First-principles data

HSE06 predicts that SrSbN in P21/m has a cell volume (6 atoms) of 143.5 Å³.
PET-OMat-S (machine-learned potential) gives CaCuBi in P4/nmm a cell volume (6 atoms) of 149.5 Å³.
r²SCAN+rVV10 gives SnMoS2Se2 in P3m1 a cell volume of 259.1 Å³, a number of atoms in the cell of 12 and a volume per atom of 21.59 Å³.
HSEsol predicts that Sr3Ga2O6 in R-3 has a cell volume (hexagonal axes) of 1562 Å³ and a number of atoms in the cell of 99.
PBE+D3(BJ) gives As2Te2S in R3m a cell volume (hexagonal axes, 15 atoms) of 360.9 Å³ and a volume per atom of 24.06 Å³.
PET-OMat-S+D3(BJ) (machine-learned potential) gives AsI3 in P-31m a cell volume (Z = 2) of 295.7 Å³.
PBEsol gives Ni2In-type FeNiGe (remark: not the ground state) a cell volume of 70.26 Å³ and a number of formula units Z of 2.
r2SCAN predicts that La2Y2Ru in C2/m has a cell volume of 643.4 Å³ and a number of formula units Z of 4.